RbLaIn2Cl6 [R3]; r2SCAN+rVV10; nearest-neighbour bond length d(La–Cl): 2.78 Å; nearest-neighbour bond length d(In–Cl): 2.94 Å; nearest-neighbour bond length d(Rb–Cl): 3.16 Å